With DFT (r2SCAN), we obtain for monoclinic TaAs2 (space group C2/m, no. 12) a lowest optical phonon frequency at Γ (imaginary shown as negative) of 129.1 1/cm, a mean linear thermal expansivity at 300 K of 6.712 ppm/K, a mode-averaged Grüneisen parameter at T = 300 K of 1.342, a C_p at 300 K of 70.56 J/(mol K) and an absolute entropy at 298.15 K of 91.35 J/(mol K).
Calculations on tetragonal WIr (space group P4/mmm, no. 123) with DFT (PBEsol) yield a lowest optical phonon frequency at Γ (imaginary shown as negative) of 125.3 1/cm, a mean linear thermal expansivity at 300 K of 5.791 ppm/K, an α_⊥c(300 K) of 5.184 ppm/K, a c-axis coefficient of thermal expansion (CTE) at 300 K of 7.004 ppm/K, a mode-averaged Grüneisen parameter at T = 300 K of 2.342 and a C_p at 300 K of 49.08 J/(mol K).
Calculations on orthorhombic BaMgSi (space group Pnma, no. 62) with DFT (r2SCAN) yield a lowest optical phonon frequency at Γ (imaginary shown as negative) of 60.59 1/cm, a mean linear thermal expansivity at 300 K of 20.88 ppm/K, a mode-averaged Grüneisen parameter at T = 300 K of 1.335, a C_p at 300 K of 72.39 J/(mol K) and an absolute entropy at 298.15 K of 105.63 J/(mol K).
With PET-OMAD-S (machine-learned potential), we obtain for orthorhombic Sc3InN4 (space group Pmmm, no. 47) a lowest optical phonon frequency at Γ (imaginary shown as negative) of 132.4 1/cm, a mean linear thermal expansivity at 300 K of 8.704 ppm/K, a mode-averaged Grüneisen parameter at T = 300 K of 1.802, a C_p at 300 K of 159.04 J/(mol K) and an absolute entropy at 298.15 K of 143.60 J/(mol K).